Computed values

Li<sub>7</sub>Mo<sub>12</sub>S<sub>16</sub> (space group P1, triclinic) by r²SCAN (remark: the magnetic order is undecided) -> net magnetic moment 0.71 μB per formula unit